Rb3KSb2O5 (space group Cm), 121Sb Mössbauer spectrum by DFT-r2SCAN -> average isomer shift relative to InSb 0.61 mm/s
tetragonal Ba₂AgAu₃Sb₄ (space group P-4m2), recoil-free γ-ray resonance absorption by antimony-121 by r2SCAN+rVV10 -> average isomer shift relative to InSb -0.65 mm/s